DFT-PBEsol gives L12 PtPd3 [Pm-3m] (remark: doubtful) a mixing energy relative to Pd and Pt in the Fm-3m structure of -18.22 meV/atom.